DFT results

According to DFT (PBEsol), CdB2O4 [Cccm] (under uniaxial strain of -1.6% in the [100] direction) (remark: without LO-TO splitting) has an ω_max(Γ) of 1251 1/cm.
At the DFT (r2SCAN) level, Si2O3 [P-62c] (remark: without LO-TO splitting) shows an ω_max(Γ) of 1155 1/cm.
At the PET-OMAD-S+D3(BJ) (machine-learned potential) level, AgH4WNTe4 [I-4] (remark: without LO-TO splitting) shows an ω_max(Γ) of 3190 1/cm.
According to DFT (r2SCAN), Ag6ZrF12 [R-3] (remark: without LO-TO splitting) has an ω_max(Γ) of 579 1/cm.
According to DFT (r2SCAN), AgMnSnS4 [Imma] (remark: without LO-TO splitting) has an ω_max(Γ) of 361 1/cm.
At the r²SCAN+rVV10 level, SnSe2 [R-3m] (remark: without LO-TO splitting) shows an ω_max(Γ) of 252 1/cm.
According to r²SCAN+D3(BJ), PtSeTe [C2/m] (sheared by +0.75% between the [010] and [001] axes) (remark: without LO-TO splitting) has an ω_max(Γ) of 214 1/cm.
According to r²SCANh, MgZn7Se8 [F-43m] (remark: without LO-TO splitting) has an ω_max(Γ) of 311 1/cm.
At the MACE-MPA-0 (machine-learned potential) level, Fe9Al2Ge [P-3m1] (remark: without LO-TO splitting) shows an ω_max(Γ) of 340 1/cm.
According to rVV10, SnBi4S7 [P-3m1] (under uniaxial strain of -2.4% in the [11-20] direction) (remark: without LO-TO splitting) has an ω_max(Γ) of 254 1/cm.
At the hybrid DFT (HSE06) level, Co2RuSi2 [I4/mmm] (ε_biax = +2% in the (001) plane, all other strains zero) (remark: without LO-TO splitting) shows an ω_max(Γ) of 491 1/cm.
According to r²SCAN+D3(BJ), LuBrI2 [P2_1/m] ((010) in-plane biaxial strain of -0.75%) (remark: without LO-TO splitting) has an ω_max(Γ) of 164 1/cm.
At the DFT (r2SCAN) level, Sc5Rh4Si10 [P4/mbm] (remark: has imaginary modes; without LO-TO splitting) shows an ω_max(Γ) of 491 1/cm.
At the hybrid DFT (HSE06) level, Ag3VTe4 [P-43m] ((110) in-plane biaxial strain of -1%) (remark: without LO-TO splitting) shows an ω_max(Γ) of 270 1/cm.
According to DFT (PBEsol), CuHgScTe3 [Cm] (remark: without LO-TO splitting) has an ω_max(Γ) of 247 1/cm.
At the DFT-LDA level, Cs2Al2As2S [C2/m] (remark: without LO-TO splitting) shows an ω_max(Γ) of 417 1/cm.
At the SevenNet-0 (machine-learned potential) level, PbWF6 [R-3] (remark: without LO-TO splitting) shows an ω_max(Γ) of 526 1/cm.
According to hybrid DFT (HSE06), LiRhSe2 [R-3m] (remark: without LO-TO splitting) has an ω_max(Γ) of 243 1/cm.
At the DFT (r2SCAN) level, InZnGa6 [P4/mmm] (remark: without LO-TO splitting) shows an ω_max(Γ) of 155 1/cm.
At the rVV10 level, Ti2Sn2PtS10 [P-3m1] (constrained to the Zr2Sn2PtS10 lattice) (remark: without LO-TO splitting) shows an ω_max(Γ) of 338 1/cm.
At the DFT (r2SCAN) level, Li2NbO3 [C2/m] (remark: without LO-TO splitting) shows an ω_max(Γ) of 685 1/cm.
At the DFT (PBEsol) level, W2IrRu [I4/mmm] (remark: without LO-TO splitting) shows an ω_max(Γ) of 210 1/cm.
At the DFT (PBEsol) level, half-Heusler TiNiPb [F-43m] (remark: without LO-TO splitting) shows an ω_max(Γ) of 237 1/cm.
According to DFT (r2SCAN), BaLa2MgO5 [Immm] (remark: without LO-TO splitting) has an ω_max(Γ) of 698 1/cm.
At the DFT (r2SCAN) level, Ga5P3Te2S [Pmm2] (remark: without LO-TO splitting) shows an ω_max(Γ) of 383 1/cm.
At the PET-OMat-S (machine-learned potential) level, Cd3Sn [Pm-3m] (remark: without LO-TO splitting) shows an ω_max(Γ) of 106 1/cm.
At the PET-OMat-S (machine-learned potential) level, Co2NiAg [P2_1/m] (remark: without LO-TO splitting) shows an ω_max(Γ) of 260 1/cm.
According to DFT (r2SCAN), BeLi2Cl4 [I-42m] (on the lattice of BeLi2Br4) (remark: without LO-TO splitting) has an ω_max(Γ) of 498 1/cm.
According to DFT (r2SCAN), La3(TeO6)(BO3) [P6_3] (remark: without LO-TO splitting) has an ω_max(Γ) of 1302 1/cm.
According to r²SCAN+U, AgNi2TeO6 [P1] (remark: without LO-TO splitting) has an ω_max(Γ) of 673 1/cm.
According to SevenNet-0 (machine-learned potential), Ti3Ir2NiGa2Al [Amm2] (remark: without LO-TO splitting) has an ω_max(Γ) of 275 1/cm.
At the DFT (r2SCAN) level, Pr2Ta2O7Cl2 [C2/m] (remark: without LO-TO splitting) shows an ω_max(Γ) of 852 1/cm.